DFT results

GaRhLa₄ (#15)
functional: r2SCAN meta-GGA
ω_p: 2.07 eV
RMS Fermi velocity: 2.49 ×10⁵ m/s
interconnect figure of merit ρλ: 30.7 ×10⁻¹⁶ Ω m²
smallest principal plasma frequency: 1.76 eV
maximum Drude plasma frequency: 2.42 eV
ρλ product along the best axis: 23.4 ×10⁻¹⁶ Ω m²

Pt₂MgBa₂ (#71)
functional: r2SCAN meta-GGA
ω_p: 3.96 eV
RMS Fermi velocity: 5.28 ×10⁵ m/s
interconnect figure of merit ρλ: 17.7 ×10⁻¹⁶ Ω m²
smallest principal plasma frequency: 3.28 eV
maximum Drude plasma frequency: 4.26 eV
ρλ product along the best axis: 15.9 ×10⁻¹⁶ Ω m²

TaTeSe (#11)
functional: r²SCAN+rVV10
ω_p: 3.62 eV
RMS Fermi velocity: 4.96 ×10⁵ m/s
interconnect figure of merit ρλ: 19.4 ×10⁻¹⁶ Ω m²
smallest principal plasma frequency: 2.00 eV
maximum Drude plasma frequency: 4.38 eV
ρλ product along the best axis: 14.3 ×10⁻¹⁶ Ω m²

Zn₂Pt₈Ta (#12)
functional: r2SCAN meta-GGA
ω_p: 3.06 eV
RMS Fermi velocity: 2.84 ×10⁵ m/s
interconnect figure of merit ρλ: 16.6 ×10⁻¹⁶ Ω m²
smallest principal plasma frequency: 2.78 eV
maximum Drude plasma frequency: 3.35 eV
ρλ product along the best axis: 14.2 ×10⁻¹⁶ Ω m²

CuPdTe2 (C2/m)
functional: r2SCAN meta-GGA
ω_p: 3.72 eV
RMS Fermi velocity: 5.18 ×10⁵ m/s
interconnect figure of merit ρλ: 19.8 ×10⁻¹⁶ Ω m²
smallest principal plasma frequency: 3.16 eV
maximum Drude plasma frequency: 4.12 eV
ρλ product along the best axis: 17.2 ×10⁻¹⁶ Ω m²

GaRhSb (#216)
functional: r2SCAN meta-GGA
ω_p: 6.20 eV
RMS Fermi velocity: 8.64 ×10⁵ m/s
interconnect figure of merit ρλ: 11.6 ×10⁻¹⁶ Ω m²

MoAl5 (R-3c)
functional: r2SCAN meta-GGA
ω_p: 3.92 eV
RMS Fermi velocity: 6.07 ×10⁵ m/s
interconnect figure of merit ρλ: 21.6 ×10⁻¹⁶ Ω m²
smallest principal plasma frequency: 3.83 eV
maximum Drude plasma frequency: 4.11 eV
ρλ product along the best axis: 19.9 ×10⁻¹⁶ Ω m²

Be₃AuRh₂ (#123)
functional: r2SCAN meta-GGA
ω_p: 6.08 eV
RMS Fermi velocity: 9.15 ×10⁵ m/s
interconnect figure of merit ρλ: 12.7 ×10⁻¹⁶ Ω m²
smallest principal plasma frequency: 4.87 eV
maximum Drude plasma frequency: 6.60 eV
ρλ product along the best axis: 10.5 ×10⁻¹⁶ Ω m²

Sc₄GeTe₂S (#10)
functional: r2SCAN meta-GGA
ω_p: 3.17 eV
RMS Fermi velocity: 4.52 ×10⁵ m/s
interconnect figure of merit ρλ: 23.3 ×10⁻¹⁶ Ω m²
smallest principal plasma frequency: 2.07 eV
maximum Drude plasma frequency: 3.84 eV
ρλ product along the best axis: 16.8 ×10⁻¹⁶ Ω m²

CoThI (P-3m1)
functional: r²SCAN+rVV10
ω_p: 1.23 eV
RMS Fermi velocity: 2.63 ×10⁵ m/s
interconnect figure of merit ρλ: 90.6 ×10⁻¹⁶ Ω m²
smallest principal plasma frequency: 0.28 eV
maximum Drude plasma frequency: 1.49 eV
ρλ product along the best axis: 61.7 ×10⁻¹⁶ Ω m²

Ni₂SrGe (#194)
functional: r2SCAN meta-GGA
ω_p: 5.29 eV
RMS Fermi velocity: 6.09 ×10⁵ m/s
interconnect figure of merit ρλ: 11.0 ×10⁻¹⁶ Ω m²
smallest principal plasma frequency: 1.66 eV
maximum Drude plasma frequency: 6.37 eV
ρλ product along the best axis: 7.69 ×10⁻¹⁶ Ω m²

Al₃ZnZr₂ (#166)
functional: r2SCAN meta-GGA
ω_p: 2.70 eV
RMS Fermi velocity: 3.47 ×10⁵ m/s
interconnect figure of merit ρλ: 24.3 ×10⁻¹⁶ Ω m²
smallest principal plasma frequency: 2.57 eV
maximum Drude plasma frequency: 2.77 eV
ρλ product along the best axis: 23.3 ×10⁻¹⁶ Ω m²

In₂Pd₄LaCa (#187)
functional: r2SCAN meta-GGA
ω_p: 4.90 eV
RMS Fermi velocity: 6.44 ×10⁵ m/s
interconnect figure of merit ρλ: 13.8 ×10⁻¹⁶ Ω m²
smallest principal plasma frequency: 3.90 eV
maximum Drude plasma frequency: 5.34 eV
ρλ product along the best axis: 11.8 ×10⁻¹⁶ Ω m²

PdCrAs (#189)
functional: r2SCAN meta-GGA
ω_p: 2.49 eV
RMS Fermi velocity: 5.38 ×10⁵ m/s
interconnect figure of merit ρλ: 46.0 ×10⁻¹⁶ Ω m²
smallest principal plasma frequency: 2.14 eV
maximum Drude plasma frequency: 3.07 eV
ρλ product along the best axis: 35.9 ×10⁻¹⁶ Ω m²

ScYAsTe (#160)
functional: r²SCAN+rVV10
ω_p: 2.94 eV
RMS Fermi velocity: 3.91 ×10⁵ m/s
interconnect figure of merit ρλ: 23.0 ×10⁻¹⁶ Ω m²
smallest principal plasma frequency: 1.46 eV
maximum Drude plasma frequency: 3.46 eV
ρλ product along the best axis: 17.1 ×10⁻¹⁶ Ω m²

PdAuGa3 (Immm)
functional: r2SCAN meta-GGA
ω_p: 5.82 eV
RMS Fermi velocity: 8.21 ×10⁵ m/s
interconnect figure of merit ρλ: 13.1 ×10⁻¹⁶ Ω m²
smallest principal plasma frequency: 4.68 eV
maximum Drude plasma frequency: 7.30 eV
ρλ product along the best axis: 9.31 ×10⁻¹⁶ Ω m²